Computed values

Crystal	Space group	Theory	MLIP-relaxed volume (no DFT relaxation) [Å³ per atom]	E_f (MLIP energy and geometry, not DFT-relaxed) [eV atom⁻¹]	MLP-predicted formation energy with respect to competing phases for a structure relaxed by the MLP only, without DFT [meV/atom]
Li6Eu2Cu3In8	R-3m, rhombohedral	a learned potential, on a structure that the potential relaxed and DFT didn't	20.09	-0.292	76
Mn3IrB	Pm-3m, cubic	a learned potential, on a structure that the potential relaxed and DFT didn't	11.96	0.109	417
AgInSb4	F222	a learned potential, on a structure that the potential relaxed and DFT didn't	29.73	0.033	97